Calculated properties

compound, space group, system, functional, N K-edge XANES first-peak cross section (BSE) [Mb]
H3F4NO2, "P1, no. 1", -, the Bethe-Salpeter equation for an X-ray absorption spectrum (on r2SCAN's bands), 7.945
nitric acid monohydrate, "R3, no. 146", -, the Bethe-Salpeter equation for an X-ray absorption spectrum (on r2SCAN's bands), 7.348
ZnCN2, I-4m2, element: N, the Bethe-Salpeter equation for an X-ray absorption spectrum (on r2SCAN's bands), 3.518